hexagonal Y6MoSb2 [P-62m] by r2SCAN+rVV10 (remark: metallic, and in good metals electrons carry most of the heat) => bulk-to-shear modulus ratio 1.61, longitudinal acoustic velocity 4.42 km s⁻¹, transverse speed of sound 2.58 km s⁻¹, Debye sound velocity vD 2.86 km s⁻¹, θ_Debye 281 K, minimum lattice thermal conductivity 0.58 W/(m·K)
monoclinic C2H10Cl2N2 [P2_1/c] by r2SCAN+rVV10 => bulk-to-shear modulus ratio 2.52, longitudinal acoustic velocity 4.68 km s⁻¹, transverse speed of sound 2.39 km s⁻¹, Debye sound velocity vD 2.67 km s⁻¹, θ_Debye 381 K, minimum lattice thermal conductivity 1.2 W/(m·K)
rhombohedral Ba8Sr6Pt [R-3] by r2SCAN (remark: metallic, and in good metals electrons carry most of the heat) => bulk-to-shear modulus ratio 1.90, longitudinal acoustic velocity 2.33 km s⁻¹, transverse speed of sound 1.30 km s⁻¹, Debye sound velocity vD 1.44 km s⁻¹, θ_Debye 110 K, minimum lattice thermal conductivity 0.18 W/(m·K)
monoclinic AgCdInS3 [Cm] by r2SCAN+rVV10 => bulk-to-shear modulus ratio 4.50, longitudinal acoustic velocity 4.06 km s⁻¹, transverse speed of sound 1.68 km s⁻¹, Debye sound velocity vD 1.90 km s⁻¹, θ_Debye 195 K, minimum lattice thermal conductivity 0.49 W/(m·K)
tetragonal ScMg8 [I4/mmm] by r2SCAN (remark: metallic, and in good metals electrons carry most of the heat) => bulk-to-shear modulus ratio 2.15, longitudinal acoustic velocity 5.90 km s⁻¹, transverse speed of sound 3.16 km s⁻¹, Debye sound velocity vD 3.53 km s⁻¹, θ_Debye 371 K, minimum lattice thermal conductivity 0.85 W/(m·K)
trigonal SrCaAg2Bi2 [P3m1] by r2SCAN+rVV10 => bulk-to-shear modulus ratio 1.73, longitudinal acoustic velocity 3.28 km s⁻¹, transverse speed of sound 1.88 km s⁻¹, Debye sound velocity vD 2.08 km s⁻¹, θ_Debye 206 K, minimum lattice thermal conductivity 0.43 W/(m·K)
rhombohedral Y8Te4Se3S [R-3m] by r2SCAN+rVV10 (remark: metallic, and in good metals electrons carry most of the heat) => bulk-to-shear modulus ratio 2.14, longitudinal acoustic velocity 4.54 km s⁻¹, transverse speed of sound 2.44 km s⁻¹, Debye sound velocity vD 2.72 km s⁻¹, θ_Debye 274 K, minimum lattice thermal conductivity 0.60 W/(m·K)
monoclinic PtGeAs [P2_1/c] by r2SCAN => bulk-to-shear modulus ratio 1.69, longitudinal acoustic velocity 4.87 km s⁻¹, transverse speed of sound 2.80 km s⁻¹, Debye sound velocity vD 3.11 km s⁻¹, θ_Debye 351 K, minimum lattice thermal conductivity 0.84 W/(m·K)
hexagonal NbPtGa [P6_3/mmc] by r2SCAN (remark: metallic, and in good metals electrons carry most of the heat) => bulk-to-shear modulus ratio 3.01, longitudinal acoustic velocity 4.85 km s⁻¹, transverse speed of sound 2.33 km s⁻¹, Debye sound velocity vD 2.62 km s⁻¹, θ_Debye 311 K, minimum lattice thermal conductivity 0.84 W/(m·K)
tetragonal Nb2RuB2 [P4/mbm] by r2SCAN (remark: metallic, and in good metals electrons carry most of the heat) => bulk-to-shear modulus ratio 1.67, longitudinal acoustic velocity 7.68 km s⁻¹, transverse speed of sound 4.43 km s⁻¹, Debye sound velocity vD 4.91 km s⁻¹, θ_Debye 642 K, minimum lattice thermal conductivity 1.8 W/(m·K)
orthorhombic Sr2YCu2AlO7 [Ima2] by r2SCAN => bulk-to-shear modulus ratio 1.95, longitudinal acoustic velocity 6.34 km s⁻¹, transverse speed of sound 3.50 km s⁻¹, Debye sound velocity vD 3.90 km s⁻¹, θ_Debye 498 K, minimum lattice thermal conductivity 1.4 W/(m·K)
Rh5ZnIn4 [P4/mmm] by r2SCAN (remark: metallic, and in good metals electrons carry most of the heat) => bulk-to-shear modulus ratio 2.43, longitudinal acoustic velocity 5.01 km s⁻¹, transverse speed of sound 2.58 km s⁻¹, Debye sound velocity vD 2.89 km s⁻¹, θ_Debye 343 K, minimum lattice thermal conductivity 0.90 W/(m·K)
orthorhombic In5P3Te3 [Pmm2] by r2SCAN+rVV10 => bulk-to-shear modulus ratio 1.98, longitudinal acoustic velocity 3.81 km s⁻¹, transverse speed of sound 2.09 km s⁻¹, Debye sound velocity vD 2.33 km s⁻¹, θ_Debye 224 K, minimum lattice thermal conductivity 0.46 W/(m·K)
monoclinic Ba3Zn2Bi4 [C2/m] by r2SCAN+rVV10 (remark: metallic, and in good metals electrons carry most of the heat) => bulk-to-shear modulus ratio 1.76, longitudinal acoustic velocity 2.82 km s⁻¹, transverse speed of sound 1.60 km s⁻¹, Debye sound velocity vD 1.78 km s⁻¹, θ_Debye 163 K, minimum lattice thermal conductivity 0.31 W/(m·K)
cubic Co8IrS8 [Fm-3m] by r2SCAN (remark: metallic, and in good metals electrons carry most of the heat) => bulk-to-shear modulus ratio 1.59, longitudinal acoustic velocity 5.96 km s⁻¹, transverse speed of sound 3.49 km s⁻¹, Debye sound velocity vD 3.87 km s⁻¹, θ_Debye 479 K, minimum lattice thermal conductivity 1.2 W/(m·K)
MgZnO2 [P3m1] by r2SCAN => bulk-to-shear modulus ratio 3.35, longitudinal acoustic velocity 6.36 km s⁻¹, transverse speed of sound 2.94 km s⁻¹, Debye sound velocity vD 3.31 km s⁻¹, θ_Debye 447 K, minimum lattice thermal conductivity 1.4 W/(m·K)